Simulation summary

Task: estimate the PBEsol result for B4 Lu1 Y3 in Cm (biaxially strained by -0.8% in the (001) plane).
Answer: min. optical phonon freq. at Γ (imag. as negative) 115.7 cm⁻¹

Task: estimate the r2SCAN+U result for Ba1 Co3 Ni1 O8 in R3̄m.
Answer: effective mass of electrons 1.20 m0